r²SCAN with spin–orbit coupling run on Hg2Ge2As3P [C2], holes (remark: The undoped crystal's own electrons and holes change the coefficient by 10 μV/K or more up to 10¹⁹ per cm³ at 300 K, up to 10¹⁹ at 600 K and up to 10²⁰ at 900 K, and the second set's often at heavier doping and lower temperature too. Those values, of which some even have their sign reversed, hang on the gap, and on giving electrons and holes the same relaxation time. r2SCAN usually makes a gap too narrow. HSE06 gives these bands a gap of 0.04 eV) finished: S (300 K, doping 1e+18 cm⁻³) = 32 μV K⁻¹, S (300 K, doping 1e+19 cm⁻³) = 169 μV K⁻¹, S (300 K, doping 1e+20 cm⁻³) = 82 μV K⁻¹, S (300 K, doping 1e+21 cm⁻³) = 37 μV K⁻¹
rVV10 run on CI3F3Ge [C2/m] finished: m_e* = 1.03 m0
hybrid DFT (HSE06) run on HfZr3O8 [P1, #1] finished: optical permittivity ε_opt = 4.63, optical refractive index = 2.15, refractive index anisotropy (Δn) = 0.056, optical reflectivity at photon energies below E_g = 0.133, α_el = 17.8 Å³ per formula unit
r²SCAN+rVV10 run on LiHfSe2 [P-3m1, #164] finished: magnetization M = 0.00 μB/atom
DFT (r2SCAN) run on SrCaAgSi3 [Fmmm, #69] finished: Fermi-level DOS projected onto Sr 4d orbitals (per eV per Sr atom) = 0.22, Fermi-level DOS projected onto Ca 3d orbitals (per eV per Ca atom) = 0.11, Fermi-level DOS projected onto Ag 4d orbitals (per eV per Ag atom) = 0.011, Fermi-level DOS projected onto Si 3p orbitals (per eV per Si atom) = 0.12
DFT (r2SCAN) run on CaMg4Pd15 [P4/mmm] finished: formation energy = -0.47 eV/atom
r²SCAN with HSE06 band edges run on Zn2SnO4 [P4_122, #91], Zn vacancy, site 4a at 0 0.22 0 finished: zero-phonon line (ZPL) for electron capture at q = -1 = 1.77 eV, relaxation energy for electron capture in charge state -1 = 0.90 eV, average phonon energy for electron capture in charge state -1 = 49 meV, lower limit on the Huang–Rhys factor for electron capture by a center of charge -1 = 18.4, classical energy barrier to non-radiative electron capture by the defect in charge state -1 = 0.21 eV, E_em (radiative e⁻ capture, initial charge -1) = 0.87 eV
r²SCAN with spin–orbit coupling run on elpasolite Cs2LiYCl6 [Fm-3m, #225], CB electrons finished: S (900 K, doping 1e+18 cm⁻³) = -796 μV K⁻¹, S (900 K, doping 1e+19 cm⁻³) = -597 μV K⁻¹, S (900 K, doping 1e+20 cm⁻³) = -399 μV K⁻¹, S (900 K, doping 1e+21 cm⁻³) = -205 μV K⁻¹
DFT (r2SCAN) run on ScFe2Si2 [I4/mmm] finished: intensity reflection coefficient at 450 nm = 44 %, intensity reflection coefficient at 550 nm = 48 %, intensity reflection coefficient at 633 nm = 50 %, intensity reflection coefficient at 650 nm = 50 %
DFT (r2SCAN) run on La2Pd3AgSn4 [P-4m2, #115] finished: Ag 4d PDOS per atom integrated over occupied states = 9.7, band center ε_4d − E_F of occupied Ag states = -5.24 eV, Sn 5s PDOS per atom integrated over occupied states = 1.4, band center ε_5s − E_F of occupied Sn states = -7.64 eV, Sn 5p PDOS per atom integrated over occupied states = 2.8, band center ε_5p − E_F of occupied Sn states = -2.78 eV
DFT (r2SCAN) run on KMo2P3O14 [P2_1, #4] finished: energy above the hull (EAH) = 0.0 meV per atom, E_coh per atom = 5.36 eV/atom, crystal density = 3.02 g/cm3
MACE-MPA-0 (machine-learned potential) run on PbBe3TeSSe2 [Cm, #8] finished: cell volume per atom = 22.2 Å³ per atom